DFT results

La2AsSe in I4_1/amd by r²SCAN+rVV10 => reflectance at 450 nm 26 %, reflectance at 550 nm 26 %, reflectance at 633 nm 19 %, reflectance at 650 nm 18 %
In2Al4P3Sb3 in P3m1, -2% isotropic strain within the (0001) plane by SG4 => calculated bandgap energy 0.00 eV
TiSnSe2 (titanium tin selenide) in P6_3/mmc by r²SCAN => N(EF) including spin-orbit coupling 0.40 per eV per atom
Y2CuAuO4 (yttrium copper gold oxide) in P-6m2 by r²SCAN => modulus of elasticity in shear 31.1 GPa, elastic modulus 86.3 GPa, transverse contraction ratio 0.39, D_calc 6.56 g/cm^3, K 122 GPa, universal anisotropy 5.7